First-principles data

Compound, Space group, Method, Remark, Magnetic moment per formula unit [μB]
CoIn2S4 thiospinel, -, r2SCAN+rVV10, -, 0.00
tetragonal LiCaOF, P4/nmm, DFT (r2SCAN), -, 0.00
rhombohedral CuCdSn2O6, R3, DFT (PBE), "doubtful: a missing or small moment may come from starting with too little spin, or none", 0.00
orthorhombic BaSrTa2O7, Cmcm, r2SCAN+rVV10, -, 0.00
BaEu4La, P4/mmm, DFT (PBEsol), another spin order may be lower, 30.05
orthorhombic Cr3O8, Cmmm, DFT (r2SCAN), the magnetic order is undecided, 0.19
tetragonal PtZnGa, I4/mmm, DFT (r2SCAN), -, 0.00
orthorhombic LiMnOs3, P212121, DFT (r2SCAN), -, 0.00